Simulation summary

[r²SCAN] WV3Se8, neutral V vacancy (site 3 of 3) in a sheet, 36-atom cell, from the pure elements (remark: doubtful: it includes the strain energy of another functional's geometry): E_form = 5.2 eV
[SOGGA] ZnPt2Sc [I-4m2], neutral Pt antisite on the Sc site (Pt_Sc), 36-atom supercell, elemental reference states (remark: doubtful: it includes the strain energy of another functional's geometry): E_form = 3.1 eV
[PBEsol] Al3MgSr [I-4m2], neutral Sr vacancy defect (Vac_Sr), 45-atom supercell, elemental reference states: E_form = 3.1 eV
[r²SCAN] Pt3Cs2S4 [Fmmm], neutral Pt antisite on the S site (Pt_S), 36-atom supercell, elemental reference states: E_form = 3.0 eV
[r²SCAN] Nb2BiCsO7 [Pmc21], neutral interstitial O (O_i), 44-atom supercell, elemental reference states: E_form = 0.7 eV
[HSE06] Mg3Cd5Te8 [Pm], neutral Mg vacancy (site 1 of 3), 32-atom cell, from the pure elements (remark: doubtful: it includes the strain energy of another functional's geometry): E_form = 4.3 eV
[r²SCAN+SOC] HfSc14Mg [P4/mmm], neutral Sc vacancy defect (Vac_Sc) (site 1 of 5), 32-atom supercell, elemental reference states (remark: doubtful: it includes the strain energy of another functional's geometry): E_form = 1.9 eV
[HSE06] Mg2Cd2ZnTe5 [Cm], neutral Cu interstitial, 40-atom cell, from the pure elements (remark: doubtful: it includes the strain energy of another functional's geometry): E_form = 1.8 eV
[r²SCAN+rVV10] Hf3Co2Ni4Si6 [C2/m], neutral Si-on-Co antisite, 45-atom cell, from the pure elements (remark: doubtful: it includes the strain energy of another functional's geometry): E_form = 1.6 eV
[HSE06] ordered GaP0.875As0.125 [R3], neutral Ga vacancy defect (Vac_Ga) (site 4 of 4), 32-atom supercell, elemental reference states (remark: doubtful: it includes the strain energy of another functional's geometry): E_form = 3.3 eV
[BEEF-vdW] Ta3CSe3, neutral Ta vacancy defect (Vac_Ta) in a sheet, 28-atom supercell, elemental reference states (remark: doubtful: it includes the strain energy of another functional's geometry): E_form = 3.7 eV
[r²SCAN] Zr6AlN4 [P63/mmc], neutral N vacancy defect (Vac_N), μ_N at the N-rich limit: E_form = 3.7 eV
[r²SCAN+rVV10] Se2O5 [P21/c], neutral Se vacancy defect (Vac_Se), 4e site (0.0, 0.2, 0.13), under Se-rich conditions: E_form = 3.2 eV
[r²SCAN] Sc5YN6 [C2/m], neutral Sc vacancy defect (Vac_Sc), Wyckoff position 4g (0, 0.33, 0), Sc-rich limit: E_form = 8.6 eV
[PBEsol] Sc4BBrCl4 [C2/m], neutral B interstitial, 30-atom cell, from the pure elements: E_form = 1.2 eV
[PBEsol] TaTiGe [I4/mmm], neutral Ti vacancy defect (Vac_Ti), 30-atom supercell, elemental reference states: E_form = 3.5 eV